First-principles data

Formula  Space group  System  Method  Adsorption energy of atomic oxygen at the GGA-RPBE level [eV]
Ni2CuZn (210) surface  Pmma, #51  slab: large  RPBE  0.48